Computed values

[r2SCAN meta-GGA] Cr2CuAgSbS6 in C2: magnetic moment per atom = 0.45 μ_B/atom
[r2SCAN meta-GGA] Ti6CuGa2 intermetallic in #189: magnetic moment per atom = 0.00 μ_B/atom
[r2SCAN+U] Sr2MnMoO6 in P21/c: magnetic moment per atom = 0.00 μ_B/atom
[MS2] CaFe2Al3 intermetallic in #123: magnetic moment per atom = 0.69 μ_B/atom
[r2SCAN meta-GGA] Co3PdGa4 intermetallic in #47: magnetic moment per atom = 0.00 μ_B/atom
[r2SCAN+rVV10] CsGdSeS in #187: magnetic moment per atom = 0.00 μ_B/atom
[r2SCAN meta-GGA] CsVAs2O7 in C2, +3% biaxial strain in the (010) plane: magnetic moment per atom = 0.18 μ_B/atom
[r2SCAN meta-GGA] PbHf2O6 (lead hafnium oxide) in #60: magnetic moment per atom = 0.00 μ_B/atom
[r2SCAN meta-GGA] RhPd7Cu4 intermetallic in #2: magnetic moment per atom = 0.15 μ_B/atom
[r2SCAN meta-GGA] Ti5Fe4Ir intermetallic in #123: magnetic moment per atom = 0.20 μ_B/atom
[r2SCAN meta-GGA] Fe4CoPt2Ga intermetallic in #123: magnetic moment per atom = 1.75 μ_B/atom
[r2SCAN+rVV10] TlCeI4 (thallium cerium iodide) in #12: magnetic moment per atom = 0.17 μ_B/atom
[r2SCAN meta-GGA] Ca2YN2 (calcium yttrium nitride) in #166: magnetic moment per atom = 0.00 μ_B/atom
[HISS] FeCo2Pt in I-4m2, (100) surface, 5.4 Å film: magnetic moment per atom = 1.94 μ_B/atom
[r2SCAN meta-GGA] Ti3Pd4Zn4 in Immm: magnetic moment per atom = 0.00 μ_B/atom
[HSE06 hybrid DFT] zircon-type NbBO4: magnetic moment per atom = 0.00 μ_B/atom
[r2SCAN+rVV10] BiScS3 (bismuth scandium sulfide) in #161: magnetic moment per atom = 0.00 μ_B/atom
[DFT (PBEsol)] DyAgPb in P63mc, (10-10) surface, 4.1 Å film: magnetic moment per atom = 1.60 μ_B/atom
[r2SCAN meta-GGA] Ca2MgPtO6 (calcium magnesium platinum oxide) in #14: magnetic moment per atom = 0.20 μ_B/atom
[HSE06 hybrid DFT] ordered GdNiSi2.5Ge0.5 in #38: magnetic moment per atom = 1.41 μ_B/atom
[r2SCAN meta-GGA] InNb2O6 (indium niobium oxide) in #12: magnetic moment per atom = 0.00 μ_B/atom
[r2SCAN meta-GGA] Rb2BaNpO5 in Immm: magnetic moment per atom = 0.00 μ_B/atom
[r2SCAN meta-GGA] Sc8Ni2Pt in C2/m: magnetic moment per atom = 0.05 μ_B/atom
[r2SCAN+U] Mn(BF4)2 in Pnma (remark: the magnetic order is undecided): magnetic moment per atom = 0.00 μ_B/atom